Calculated properties

At the r2SCAN level, Mn2PtIn3 [P4/mmm] shows a formation energy of -0.1 eV/atom.

According to r2SCAN+U, Sr4Sn3VO12 [Fmmm] has a formation energy of -2.6 eV/atom.

According to OFR2, cotunnite-type PbBr2 [Pnma] has a formation energy of -1.0 eV/atom. Experiment gives it a formation enthalpy of -66.2 kcal/mol (PbCl2 type, 298 K).

According to r2SCAN, Ta4Co2N [Fd-3m] has a formation energy of -0.6 eV/atom.

At the r2SCAN+rVV10 level, monoclinic cesium yttrium neptunium telluride Cs3Y2NpTe6 [C2/m, no. 12] shows a formation energy of -1.6 eV/atom.

At the r2SCAN level, monoclinic ScNi2Zn2 intermetallic [C2/m, no. 12] shows a formation energy of -0.3 eV/atom.

According to r2SCAN+rVV10, orthorhombic cesium gold chloride Cs3AuCl2 [Immm, no. 71] has a formation energy of -1.6 eV/atom.

At the r2SCAN level, CsPa(PO4)2 [P-3] shows a formation energy of -2.9 eV/atom.

According to r2SCAN, BiInO4 [Cmmm] has a formation energy of -1.3 eV/atom.

At the r2SCAN level, monoclinic HgTi(AsO4)2 [C2/m, no. 12] shows a formation energy of -1.7 eV/atom.

At the r2SCAN+rVV10 level, rhombohedral magnesium gallium selenide MgGa2Se4 [R-3m, no. 166] shows a formation energy of -0.9 eV/atom.

At the PBEsol level, Nb2Ga [P-62m] shows a formation energy of -0.2 eV/atom.